DFT results

| compound | space group | functional | remark | result |
|---|---|---|---|---|
| YVMnGe2 | I-4m2 | r2SCAN | - | saturation magnetization 0.11 T; spin polarization P at the Fermi energy -55 % |
| Zr4AgAuN2 | Amm2 | r2SCAN | - | bulk modulus 165 GPa |
| Nd2WO6 | C2/c | r2SCAN shifted to the HSE06 gap | 4f levels left out | photon energy at which the direct absorption coefficient reaches 1 μm⁻¹ 4.64 eV; calculated absorption onset energy minus bandgap 0.50 eV; photon energy at which the direct absorption coefficient reaches 10 μm⁻¹ 5.13 eV; α_dir(589 nm) 0.00 per μm; ideal solar cell efficiency for a 0.5 μm thick absorber with direct absorption only 0.0 % |
| Hf2ZrN | Cmmm | r2SCAN | - | Hf 5d electron count per atom (filled states) 2.9; centroid of the occupied Hf 5d PDOS (EF = 0) -1.92 eV; Zr 4d electron count per atom (filled states) 2.8; centroid of the occupied Zr 4d PDOS (EF = 0) -1.52 eV; N 2p electron count per atom (filled states) 4.1; centroid of the occupied N 2p PDOS (EF = 0) -5.03 eV |
| ordered Ta0.6Nb0.4C | Immm | r2SCAN+rVV10 | - | D(E) averaged from about 0.4 eV below to about 0.4 eV above EF 0.330 states/eV per atom |
| LiGeSe2 | P-1 | r2SCAN | - | density-of-states mass of conduction electrons 0.48 m₀; conduction-band effective DOS at room temperature 8.3e+18 cm^-3; energy separation to the next conduction band 0.54 eV; effective mass (holes) 1.1 m₀; hole density-of-states effective mass 2.3 m₀; effective valence band density of states (300 K) 8.7e+19 cm^-3 |
| AlZnSbO | P4/nmm | mBEEF | - | D(E) averaged from about 0.2 eV below to about 0.2 eV above EF 0.345 states/eV per atom |
| HfZrCN | R3m | r2SCAN | - | C-site field-gradient asymmetry parameter 0.00; N-site Vzz -0.45 ×10²¹ V/m²; N-site field-gradient asymmetry parameter 0.00; N quadrupolar coupling magnitude 0.220 MHz; highest-frequency N NQR line 0.165 MHz |